Calculated properties

## B4Fe2Ir2RhY2 (Fmmm, no. 69)
DFT-r2SCAN results
E_form: -0.58 eV atom⁻¹

## Pd2Te2Y7 (Imm2, no. 44)
DFT-r2SCAN results
E_form: -0.94 eV atom⁻¹

## AlC3Ti4 (P6_3/mmc, no. 194)
DFT-r2SCAN results
E_form: -0.91 eV atom⁻¹

## Mg3N4Ta2 (R-3m, no. 166)
DFT-r2SCAN results
E_form: -1.13 eV atom⁻¹

## GaSrZn (Imm2, no. 44)
DFT-r2SCAN results
E_form: -0.43 eV atom⁻¹

## AlCoMnPt (F-43m, no. 216)
DFT-r2SCAN results
remark: doubtful: it includes the strain energy of another functional's geometry
E_form: -0.74 eV atom⁻¹

## Li2SSe3V2 (P3m1, no. 156)
DFT-r2SCAN results
E_form: -1.16 eV atom⁻¹

## BaCu2InSSe3 (Cm, no. 8)
DFT-r2SCAN results
E_form: -0.88 eV atom⁻¹

## PtAg7 (Fm-3m)
DFT-PBEsol results
E_form: -0.01 eV atom⁻¹

## Cu2HgSe2SiTe2 (C2, no. 5)
DFT-r2SCAN results
E_form: -0.24 eV atom⁻¹

## Zr2Cu2Al (Cmmm)
DFT-r2SCAN results
E_form: -0.32 eV atom⁻¹

## AsBa6Bi2N (P2_1/c, no. 14)
r²SCAN+rVV10 results
E_form: -1.10 eV atom⁻¹

## FeO6Pb2Sb (Fm-3m, no. 225)
DFT-r2SCAN results
remark: not the ground state
E_form: -1.50 eV atom⁻¹

## LiMnOs3 (P-3m1, no. 164)
DFT-r2SCAN results
E_form: 0.04 eV atom⁻¹

## Y2TaC2 (P-3m1)
r²SCAN+D4 results
E_form: -0.56 eV atom⁻¹

## ordered InTe0.25Se0.75 (R-3m, no. 166)
r²SCAN+rVV10 results
E_form: -0.59 eV atom⁻¹